| Compound | Symmetry | Case | Functional | Remark | Formation energy with Fermi level in mid gap [eV] |
|---|---|---|---|---|---|
| FePS | P21/c | Cl-for-S substitution, at the chemical potential limit most favorable to the defect | r2SCAN with HSE06 band edges | - | 1.82 |
| Mg2CdSe3 | Cc | In on Cd's site, in the growth that favours it most | r2SCAN+rVV10 with HSE06 band edges | further charges may be stable | -0.18 |
| Y2MoO3(SeO3)3 | P-1 | Y vacancy, 2i, frac. coords. 0.27 0.36 0.49, growth conditions minimizing the defect's E_form | r2SCAN with HSE06 band edges | further charges may be stable | 2.76 |
| ottemannite Sn2S3 | Pnma | As on S's site, site 4c at 0.02 0.25 0.39, in the growth that favours it most | r2SCAN+rVV10 with HSE06 band edges | further charges may be stable | 0.68 |
| Li5TaO5 | C2/m | Li vacancy, 2a (0, 0, 0), allowed μi giving the lowest defect ΔHf | r2SCAN with HSE06 band edges | - | 0.41 |
| silver nitrate (AgNO3) | R3c | Ca-for-Ag substitution, in equilibrium with the host's decomposition products | r2SCAN with HSE06 band edges | further charges may be stable | 1.06 |
| Sr3MgPtO6 | R-3c | N-for-O substitution, at the chemical potential limit most favorable to the defect | r2SCAN with HSE06 band edges | - | 3.57 |
| ordered Hg0.25Cd0.75Te | I-42m | F-for-Te substitution, at the chemical potential limit most favorable to the defect | r2SCAN+rVV10 with HSE06 band edges | - | 1.39 |
| 1T-SnSeS | - | Se on the Sn site, at the chemical potential limit most favorable to the defect | r2SCAN+rVV10 with HSE06 band edges | further charges may be stable | 0.75 |
| hafnium oxysulfide (HfOS) | P213 | native S interstitial, at the chemical potential limit most favorable to the defect | r2SCAN with HSE06 band edges | - | 3.73 |
| La2Zn2O5 | Pnma | Ho-for-La substitution, at the chemical potential limit most favorable to the defect | r2SCAN with HSE06 band edges | - | 0.49 |
| arsenopyrite-type RhP2 | P21/c | S on P's site, site 4e at 0.34 0.62 0.13, in the growth that favours it most | r2SCAN with HSE06 band edges | further charges may be stable | 0.53 |
| indium gallium zinc oxide (ZnInGaO4) | R3m | Pt-for-In substitution, at the chemical potential limit most favorable to the defect | r2SCAN with HSE06 band edges | further charges may be stable | -0.14 |
| Y3Ga5O12 garnet | - | N-for-O substitution, at the chemical potential limit most favorable to the defect | r2SCAN with HSE06 band edges | further charges may be stable | 2.57 |
| orthorhombic barium disilicate | - | K-for-Ba substitution, at the chemical potential limit most favorable to the defect | r2SCAN with HSE06 band edges | further charges may be stable | 0.10 |
| ordered Mg0.5Zn0.5O | R-3m | Cl-for-O substitution, at the chemical potential limit most favorable to the defect | r2SCAN with HSE06 band edges | - | 1.88 |
| ordered Mg0.25Zn0.75S | P-43m | N-for-S substitution, at the chemical potential limit most favorable to the defect | r2SCAN with HSE06 band edges | - | 1.64 |
| stannite-type Cu2ZnSiTe4 | - | Zn on the Cu site, at the chemical potential limit most favorable to the defect | r2SCAN+rVV10 with HSE06 band edges | further charges may be stable | 0.65 |
| Sr4SeS3 | C2/m | Cl on S's site, site 2d at 0 0.5 0.5, in the growth that favours it most | r2SCAN+rVV10 with HSE06 band edges | - | -1.42 |
| thallium tellurite (Tl2TeO3) | P21/c | H interstitial defect, at the chemical potential limit most favorable to the defect | r2SCAN+rVV10 with HSE06 band edges | - | 0.57 |
| RbSmMo2O8 | Pbcn | Mg-for-Sm substitution, at the chemical potential limit most favorable to the defect | r2SCAN with HSE06 band edges | - | 0.77 |
| normal spinel magnesium orthotitanate | - | Pr-for-Mg substitution, at the chemical potential limit most favorable to the defect | r2SCAN with HSE06 band edges | further charges may be stable | 1.82 |
| strontium yttrium oxide (SrY2O4) | Fd-3m | Tb-for-Y substitution, at the chemical potential limit most favorable to the defect | r2SCAN with HSE06 band edges | - | 0.08 |
| MgZnSn2As4 | I-4 | Sb-for-Sn substitution, 2b lattice site, (x, y, z) = (0, 0, 0.5), growth limit where this defect forms most easily | r2SCAN+rVV10 with HSE06 band edges | - | 0.60 |